Calculated properties

Compound	Space group	System	Theory	Result
TaCo4Cu	F-43m	+3% biaxial strain in the (001) plane	PBEsol+DMFT	electronic specific heat coefficient Cel/T 39.576 mJ/(mol K²)
Na4Yb2SiP4	Cc	-	r2SCAN	distance to the convex hull 15 meV/atom; energy of cohesion 3.25 eV per atom; density of states at the Fermi level 0.31 per eV per atom; bare linear specific-heat coefficient γb 8.0 mJ/(mol K²); ρ_calc 4.01 g/cm3; SOC-corrected formation energy -0.833 eV per atom